First-principles data

RhBiTeO6 (space group P-31c, no. 163), p-type carriers by r2SCAN + SOC (remark: The undoped crystal's own electrons and holes change the coefficient by 10 μV/K or more up to 10¹⁸ per cm³ at 900 K, and the second set's often at heavier doping and lower temperature too. Those values hang on the gap, and on giving electrons and holes the same relaxation time. r2SCAN usually makes a gap too narrow. HSE06 gives these bands a gap of 2.36 eV) -> 900 K Seebeck coefficient when doped to 1e+18 carriers per cubic centimeter 440 μV K⁻¹, 900 K Seebeck coefficient when doped to 1e+19 carriers per cubic centimeter 573 μV K⁻¹, 900 K Seebeck coefficient when doped to 1e+20 carriers per cubic centimeter 380 μV K⁻¹, 900 K Seebeck coefficient when doped to 1e+21 carriers per cubic centimeter 188 μV K⁻¹
GeSe (space group R-3m, no. 166), p-type carriers by r2SCAN + SOC (remark: The undoped crystal's own electrons and holes change the coefficient by 10 μV/K or more up to 10¹⁹ per cm³ at 300 K, up to 10²⁰ at 600 K and up to 10²⁰ at 900 K, and the second set's often at heavier doping and lower temperature too. Those values, of which some even have their sign reversed, hang on the gap, and on giving electrons and holes the same relaxation time. r2SCAN usually makes a gap too narrow. HSE06 gives these bands a gap of 0.19 eV) -> 900 K Seebeck coefficient when doped to 1e+18 carriers per cubic centimeter -80 μV K⁻¹, 900 K Seebeck coefficient when doped to 1e+19 carriers per cubic centimeter -69 μV K⁻¹, 900 K Seebeck coefficient when doped to 1e+20 carriers per cubic centimeter 41 μV K⁻¹
LT-PtTiGe, n-type carriers by r2SCAN + SOC (remark: The undoped crystal's own electrons and holes change the coefficient by 10 μV/K or more up to 10¹⁹ per cm³ at 900 K, and the second set's often at heavier doping and lower temperature too. Those values hang on the gap, and on giving electrons and holes the same relaxation time) -> 900 K Seebeck coefficient when doped to 1e+18 carriers per cubic centimeter -351 μV K⁻¹, 900 K Seebeck coefficient when doped to 1e+19 carriers per cubic centimeter -550 μV K⁻¹, 900 K Seebeck coefficient when doped to 1e+20 carriers per cubic centimeter -369 μV K⁻¹, 900 K Seebeck coefficient when doped to 1e+21 carriers per cubic centimeter -206 μV K⁻¹
MgSnP2 (space group I-42d), electrons by r2SCAN + SOC -> 900 K Seebeck coefficient when doped to 1e+18 carriers per cubic centimeter -653 μV K⁻¹, 900 K Seebeck coefficient when doped to 1e+19 carriers per cubic centimeter -460 μV K⁻¹, 900 K Seebeck coefficient when doped to 1e+20 carriers per cubic centimeter -296 μV K⁻¹, 900 K Seebeck coefficient when doped to 1e+21 carriers per cubic centimeter -158 μV K⁻¹
AuCoS2 (space group P6_3/mmc, no. 194), p-type carriers by HSE06 + SOC -> 900 K Seebeck coefficient when doped to 1e+18 carriers per cubic centimeter 580 μV K⁻¹, 900 K Seebeck coefficient when doped to 1e+19 carriers per cubic centimeter 410 μV K⁻¹, 900 K Seebeck coefficient when doped to 1e+20 carriers per cubic centimeter 224 μV K⁻¹, 900 K Seebeck coefficient when doped to 1e+21 carriers per cubic centimeter 92 μV K⁻¹
Al4Sb3As (space group P-43m), holes by r2SCAN + SOC (remark: The undoped crystal's own electrons and holes change the coefficient by 10 μV/K or more up to 10¹⁸ per cm³ at 900 K, and the second set's often at heavier doping and lower temperature too. Those values hang on the gap, and on giving electrons and holes the same relaxation time. r2SCAN usually makes a gap too narrow. HSE06 gives these bands a gap of 1.23 eV) -> 900 K Seebeck coefficient when doped to 1e+18 carriers per cubic centimeter 599 μV K⁻¹, 900 K Seebeck coefficient when doped to 1e+19 carriers per cubic centimeter 417 μV K⁻¹, 900 K Seebeck coefficient when doped to 1e+20 carriers per cubic centimeter 231 μV K⁻¹, 900 K Seebeck coefficient when doped to 1e+21 carriers per cubic centimeter 99 μV K⁻¹
NbAgS3 (space group Cmcm, no. 63), p-type carriers by HSE06 + SOC -> 900 K Seebeck coefficient when doped to 1e+18 carriers per cubic centimeter 64 μV K⁻¹, 900 K Seebeck coefficient when doped to 1e+19 carriers per cubic centimeter 171 μV K⁻¹, 900 K Seebeck coefficient when doped to 1e+20 carriers per cubic centimeter 180 μV K⁻¹, 900 K Seebeck coefficient when doped to 1e+21 carriers per cubic centimeter 77 μV K⁻¹
ZnAsF7 (space group Imma, no. 74), n-type carriers by HSE06 + SOC -> 900 K Seebeck coefficient when doped to 1e+18 carriers per cubic centimeter -588 μV K⁻¹, 900 K Seebeck coefficient when doped to 1e+19 carriers per cubic centimeter -390 μV K⁻¹, 900 K Seebeck coefficient when doped to 1e+20 carriers per cubic centimeter -201 μV K⁻¹, 900 K Seebeck coefficient when doped to 1e+21 carriers per cubic centimeter -64 μV K⁻¹
As2S3 (space group C2/m), holes by r2SCAN + SOC (remark: The undoped crystal's own electrons and holes change the coefficient by 10 μV/K or more up to 10¹⁹ per cm³ at 900 K, and the second set's often at heavier doping and lower temperature too. Those values hang on the gap, and on giving electrons and holes the same relaxation time. r2SCAN usually makes a gap too narrow) -> 900 K Seebeck coefficient when doped to 1e+18 carriers per cubic centimeter 96 μV K⁻¹, 900 K Seebeck coefficient when doped to 1e+19 carriers per cubic centimeter 525 μV K⁻¹, 900 K Seebeck coefficient when doped to 1e+20 carriers per cubic centimeter 348 μV K⁻¹, 900 K Seebeck coefficient when doped to 1e+21 carriers per cubic centimeter 160 μV K⁻¹
Ga2Mg2S5 (space group P-3m1, no. 164), p-type carriers by HSE06 + SOC -> 900 K Seebeck coefficient when doped to 1e+18 carriers per cubic centimeter 742 μV K⁻¹, 900 K Seebeck coefficient when doped to 1e+19 carriers per cubic centimeter 544 μV K⁻¹, 900 K Seebeck coefficient when doped to 1e+20 carriers per cubic centimeter 346 μV K⁻¹, 900 K Seebeck coefficient when doped to 1e+21 carriers per cubic centimeter 148 μV K⁻¹
TiCa6O8 (space group Fm-3m, no. 225), p-type carriers by HSE06 + SOC -> 900 K Seebeck coefficient when doped to 1e+18 carriers per cubic centimeter 858 μV K⁻¹, 900 K Seebeck coefficient when doped to 1e+19 carriers per cubic centimeter 659 μV K⁻¹, 900 K Seebeck coefficient when doped to 1e+20 carriers per cubic centimeter 461 μV K⁻¹, 900 K Seebeck coefficient when doped to 1e+21 carriers per cubic centimeter 265 μV K⁻¹
PtS2 (space group R-3m), electrons by r2SCAN + SOC -> 900 K Seebeck coefficient when doped to 1e+18 carriers per cubic centimeter -763 μV K⁻¹, 900 K Seebeck coefficient when doped to 1e+19 carriers per cubic centimeter -567 μV K⁻¹, 900 K Seebeck coefficient when doped to 1e+20 carriers per cubic centimeter -372 μV K⁻¹, 900 K Seebeck coefficient when doped to 1e+21 carriers per cubic centimeter -197 μV K⁻¹
PdPtS2 (space group Pmmm), holes by r2SCAN + SOC (remark: The undoped crystal's own electrons and holes change the coefficient by 10 μV/K or more up to 10¹⁹ per cm³ at 300 K, up to 10²⁰ at 600 K and up to 10²⁰ at 900 K, and the second set's often at heavier doping and lower temperature too. Those values hang on the gap, and on giving electrons and holes the same relaxation time. r2SCAN usually makes a gap too narrow. HSE06 gives these bands a gap of 0.96 eV) -> 900 K Seebeck coefficient when doped to 1e+18 carriers per cubic centimeter 5 μV K⁻¹, 900 K Seebeck coefficient when doped to 1e+19 carriers per cubic centimeter 21 μV K⁻¹, 900 K Seebeck coefficient when doped to 1e+20 carriers per cubic centimeter 158 μV K⁻¹, 900 K Seebeck coefficient when doped to 1e+21 carriers per cubic centimeter 186 μV K⁻¹
RhF3 (space group R-3c, no. 167), n-type carriers by HSE06 + SOC -> 900 K Seebeck coefficient when doped to 1e+18 carriers per cubic centimeter -859 μV K⁻¹, 900 K Seebeck coefficient when doped to 1e+19 carriers per cubic centimeter -661 μV K⁻¹, 900 K Seebeck coefficient when doped to 1e+20 carriers per cubic centimeter -462 μV K⁻¹, 900 K Seebeck coefficient when doped to 1e+21 carriers per cubic centimeter -265 μV K⁻¹
wurtz-stannite CdAg2GeS4, p-type carriers by r2SCAN + SOC (remark: The undoped crystal's own electrons and holes change the coefficient by 10 μV/K or more up to 10¹⁸ per cm³ at 900 K, and the second set's often at heavier doping and lower temperature too. Those values hang on the gap, and on giving electrons and holes the same relaxation time. r2SCAN usually makes a gap too narrow. HSE06 gives these bands a gap of 1.75 eV) -> 900 K Seebeck coefficient when doped to 1e+18 carriers per cubic centimeter 679 μV K⁻¹, 900 K Seebeck coefficient when doped to 1e+19 carriers per cubic centimeter 527 μV K⁻¹, 900 K Seebeck coefficient when doped to 1e+20 carriers per cubic centimeter 332 μV K⁻¹, 900 K Seebeck coefficient when doped to 1e+21 carriers per cubic centimeter 154 μV K⁻¹
Hg2MgS3 (space group Cmc2_1, no. 36), p-type carriers by r2SCAN + SOC (remark: The undoped crystal's own electrons and holes change the coefficient by 10 μV/K or more up to 10¹⁸ per cm³ at 900 K, and the second set's often at heavier doping and lower temperature too. Those values hang on the gap, and on giving electrons and holes the same relaxation time. r2SCAN usually makes a gap too narrow. HSE06 gives these bands a gap of 1.74 eV) -> 900 K Seebeck coefficient when doped to 1e+18 carriers per cubic centimeter 727 μV K⁻¹, 900 K Seebeck coefficient when doped to 1e+19 carriers per cubic centimeter 546 μV K⁻¹, 900 K Seebeck coefficient when doped to 1e+20 carriers per cubic centimeter 350 μV K⁻¹, 900 K Seebeck coefficient when doped to 1e+21 carriers per cubic centimeter 167 μV K⁻¹
ordered Cd0.75Zn0.25S (space group P-43m, no. 215), n-type carriers by HSE06 + SOC -> 900 K Seebeck coefficient when doped to 1e+18 carriers per cubic centimeter -420 μV K⁻¹, 900 K Seebeck coefficient when doped to 1e+19 carriers per cubic centimeter -229 μV K⁻¹, 900 K Seebeck coefficient when doped to 1e+20 carriers per cubic centimeter -82 μV K⁻¹
antifluorite Na2S (space group Fm-3m), electrons by r2SCAN + SOC -> 900 K Seebeck coefficient when doped to 1e+18 carriers per cubic centimeter -490 μV K⁻¹, 900 K Seebeck coefficient when doped to 1e+19 carriers per cubic centimeter -294 μV K⁻¹, 900 K Seebeck coefficient when doped to 1e+20 carriers per cubic centimeter -123 μV K⁻¹
LiN3·H2O (space group P6_3/mcm, no. 193), p-type carriers by HSE06 + SOC -> 900 K Seebeck coefficient when doped to 1e+18 carriers per cubic centimeter 736 μV K⁻¹, 900 K Seebeck coefficient when doped to 1e+19 carriers per cubic centimeter 538 μV K⁻¹, 900 K Seebeck coefficient when doped to 1e+20 carriers per cubic centimeter 342 μV K⁻¹, 900 K Seebeck coefficient when doped to 1e+21 carriers per cubic centimeter 160 μV K⁻¹
SrH4P2O4 (space group C2/c, no. 15), p-type carriers by r2SCAN + SOC -> 900 K Seebeck coefficient when doped to 1e+18 carriers per cubic centimeter 823 μV K⁻¹, 900 K Seebeck coefficient when doped to 1e+19 carriers per cubic centimeter 625 μV K⁻¹, 900 K Seebeck coefficient when doped to 1e+20 carriers per cubic centimeter 427 μV K⁻¹, 900 K Seebeck coefficient when doped to 1e+21 carriers per cubic centimeter 229 μV K⁻¹
BiTlCs2F6 (space group Fm-3m, no. 225), n-type carriers by HSE06 + SOC -> 900 K Seebeck coefficient when doped to 1e+18 carriers per cubic centimeter -538 μV K⁻¹, 900 K Seebeck coefficient when doped to 1e+19 carriers per cubic centimeter -342 μV K⁻¹, 900 K Seebeck coefficient when doped to 1e+20 carriers per cubic centimeter -162 μV K⁻¹
MgAl2SiN4 (space group I-42m), electrons by r2SCAN + SOC -> 900 K Seebeck coefficient when doped to 1e+18 carriers per cubic centimeter -521 μV K⁻¹, 900 K Seebeck coefficient when doped to 1e+19 carriers per cubic centimeter -325 μV K⁻¹, 900 K Seebeck coefficient when doped to 1e+20 carriers per cubic centimeter -148 μV K⁻¹
ordered BaTe0.5Se1.5 (space group Immm, no. 71), n-type carriers by HSE06 + SOC -> 900 K Seebeck coefficient when doped to 1e+18 carriers per cubic centimeter -8 μV K⁻¹, 900 K Seebeck coefficient when doped to 1e+19 carriers per cubic centimeter -8 μV K⁻¹, 900 K Seebeck coefficient when doped to 1e+20 carriers per cubic centimeter -6 μV K⁻¹, 900 K Seebeck coefficient when doped to 1e+21 carriers per cubic centimeter -2 μV K⁻¹
DyCuSn (space group P63/mmc), holes by hybrid DFT (HSE06) -> 900 K Seebeck coefficient when doped to 1e+18 carriers per cubic centimeter -10 μV K⁻¹, 900 K Seebeck coefficient when doped to 1e+19 carriers per cubic centimeter -10 μV K⁻¹, 900 K Seebeck coefficient when doped to 1e+20 carriers per cubic centimeter -10 μV K⁻¹, 900 K Seebeck coefficient when doped to 1e+21 carriers per cubic centimeter -10 μV K⁻¹